formula, symmetry, theory, result
Rb2KPu3O12, #166, r2SCAN+U, "electrons per atom (filled shells, Rb 4p) 6.0; band centre from the valence band top (filled shells, Rb 4p) -8.98 eV; electrons per atom (filled shells, K 3p) 6.0; band centre from the valence band top (filled shells, K 3p) -11.59 eV; electrons per atom (filled shells, Pu 6d) 1.6; band centre from the valence band top (filled shells, Pu 6d) -3.40 eV"
Co2Ni4Ga2C, #123, DFT-r2SCAN, "electrons per atom (filled shells, Ga 4p) 2.4; band centre from the Fermi level (filled shells, Ga 4p) -4.25 eV; electrons per atom (filled shells, C 2p) 3.4; band centre from the Fermi level (filled shells, C 2p) -6.23 eV"